## Al22Ga14N36:Ca
VASP (HSE06 on PBE+U geometries) results
energy level above the valence-band maximum (VBM): 1.055 eV
decimal logarithm of the coefficient of hole capture: -7.30 cm³/s
peak temperature in deep level transient spectroscopy: 496 K
radiative electron capture rate constant: 0.176 10⁻¹³ cm³/s

## Be paired with S in Ga21In15N36 of 10 nm thickness
HSE06 with charge correction, with the valence edge from PBE+U shifted to HSE06 results
energy level above the valence-band maximum (VBM): 0.3094 eV

## Al12Ga24N36:C
VASP (PBE+U) results
energy level above the valence-band maximum (VBM): 1.136 eV
peak temperature in deep level transient spectroscopy: 541 K
PL emission energy: 2.42 eV
radiative electron capture rate constant: 0.398 10⁻¹³ cm³/s

## Al6Ga30N36:Mg
VASP (PBE+U) results
energy level above the valence-band maximum (VBM): 0.3806 eV
decimal logarithm of the coefficient of hole capture: -4.55 cm³/s
PL emission energy: 2.81 eV
radiative electron capture rate constant: 0.707 10⁻¹³ cm³/s

## Mg in Al14Ga22N36
VASP (PBE+U) results
energy level above the valence-band maximum (VBM): 0.4326 eV
decimal logarithm of the coefficient of hole capture: -4.69 cm³/s
PL emission energy: 3.22 eV
radiative electron capture rate constant: 0.592 10⁻¹³ cm³/s

## Cd–P complex in GaN
VASP (PBE+U) results
energy level above the valence-band maximum (VBM): 0.9709 eV
PL emission energy: 2.09 eV
radiative electron capture rate constant: 0.521 10⁻¹³ cm³/s

## Ga19In17N36:Hg (thickness 900 nm, background doping 1e17 cm⁻³)
VASP (PBE+U) results
energy level above the valence-band maximum (VBM): 0.7167 eV
open-circuit voltage: 1.36 V